First-principles data

| Compound | Symmetry | Theory | Al 3p orbital occupancy per atom | Aluminum 3p band centre (filled states only, Fermi level at zero) [eV] |
|---|---|---|---|---|
| Zr3NiIr2Al3 | P-62m, No. 189 | DFT-r2SCAN | 2.3 | -3.15 |